- nickel osmium oxide (NiOs2O6) (No. 163): r2SCAN meta-GGA cell volume V (Z = 2) 182.9 Å³
- BaZnB2O5 (No. 5): r2SCAN meta-GGA cell volume V 236.9 Å³, number of formula units Z 2
- Y2CuAl (Fm-3m): HISS cell volume V (Z = 4) 367.7 Å³
- hexagonal La2O2S (P-3m1): HSE06 hybrid DFT cell volume V 98.40 Å³, number of atoms in the cell 5
- SiGe (No. 119): GFN1-xTB (tight binding) cell volume V 71.55 Å³, number of formula units Z 2
- Ir2Sn intermetallic (No. 62): HSE06 hybrid DFT cell volume V 189.9 Å³, number of atoms in the cell 12, volume per atom 15.83 Å³
- Al2AsSb (P3m1): DFT (PBE) cell volume V (4 atoms) 107.2 Å³
- WRu2Ni intermetallic (No. 123): MACE-MPA-0 (machine-learned potential) cell volume V 54.10 Å³, number of atoms in the cell 4
- Y6Se5S (C2/m): r2SCAN meta-GGA cell volume V (Z = 2) 565.7 Å³
- Ag2ZnSiSTe3 (No. 8): rMS-RPBEl cell volume V 443.7 Å³, number of atoms in the cell 16, volume per atom 27.73 Å³
- Ge3Sn6C (No. 160): GFN1-xTB (tight binding) cell volume V (hexagonal axes, Z = 3) 776.8 Å³
- tialite (aluminum titanate): r2SCAN meta-GGA cell volume V 324.8 Å³, number of atoms in the cell 32, volume per atom 10.15 Å³
- AlBNP (No. 156): PET-MAD-S 1.6+D3(BJ) (machine-learned potential) cell volume V (4 atoms) 45.39 Å³, volume per atom 11.35 Å³
- magnesium cadmium antimonide (Mg3CdSb4) (No. 4): r2SCAN+rVV10 cell volume V 454.4 Å³, number of formula units Z 2
- CsYTe3O8 (No. 148): HSE06+D3 cell volume V (hexagonal axes, 78 atoms) 1296 Å³, volume per atom 16.61 Å³
- Y2S3 (yttrium sulfide) (No. 167): SevenNet-0 (machine-learned potential) cell volume V (hexagonal axes) 770.5 Å³, number of atoms in the cell 30, volume per atom 25.68 Å³
- magnesium aluminum selenide (MgAl2Se4) (No. 82): HSE06 hybrid DFT cell volume V 357.8 Å³, number of formula units Z 2
- Sc2NbVC4 (Pmmn): r2SCAN meta-GGA cell volume V 179.8 Å³, number of atoms in the cell 16, volume per atom 11.24 Å³
- Ta (tantalum) (No. 229): mBEEF cell volume V (2 atoms) 34.61 Å³, volume per atom 17.31 Å³
- manganese zirconium oxide (MnZrO3) (No. 62): r2SCAN+U cell volume V (20 atoms) 238.8 Å³, volume per atom 11.94 Å³
- MgZn4Te2Se3 (No. 8): rev-vdW-DF2 cell volume V 532.4 Å³, number of atoms in the cell 20, volume per atom 26.62 Å³
- Ra2AsI (No. 166): r2SCAN meta-GGA cell volume V (hexagonal axes) 554.2 Å³, number of atoms in the cell 12
- barium gold uranium telluride (BaAuUTe3) (No. 63): r2SCAN+rVV10 cell volume V 783.6 Å³, number of atoms in the cell 24
- SnGe6C (No. 6): DFT (PBE) cell volume V 177.5 Å³, number of atoms in the cell 8
- indium aluminum phosphide (In5AlP6) (No. 156): PBEsol+D3(BJ) cell volume V (Z = 1) 291.4 Å³, volume per atom 24.28 Å³
- Au2Cu3 intermetallic (No. 166): r2SCAN meta-GGA cell volume V (hexagonal axes) 223.1 Å³, number of formula units Z 3
- SrMg2Hg2 intermetallic (No. 139): HISS cell volume V (Z = 2) 269.5 Å³
- tin titanium oxide (SnTiO3) (No. 87): DFT (PBEsol) cell volume V 563.0 Å³, number of atoms in the cell 40
- B2AlN3 (Imm2): DFT-LDA cell volume V 85.20 Å³, number of atoms in the cell 12
- MoGe2 (molybdenum digermanide) (No. 180): r2SCAN meta-GGA cell volume V 135.3 Å³, number of atoms in the cell 9
- Nb2Ni2GeSi (No. 99): DFT (PBEsol) cell volume V (6 atoms) 82.07 Å³
- Cs2Ag2TiS4 (P42/mcm): r2SCAN meta-GGA cell volume V 506.7 Å³, number of atoms in the cell 18